| Formula | Symmetry | Method | Longitudinal speed of sound in a polycrystal [km/s] | Transverse speed of sound in a polycrystal [km/s] | Elastic Debye temperature [K] |
|---|---|---|---|---|---|
| Zr₃Ti₃AgIn | R3 | PBEsol | 5.190 | 2.816 | 351.0 |
| Zr4Ti3VAs4 | C2/m | PBEsol | 6.099 | 3.384 | 437.0 |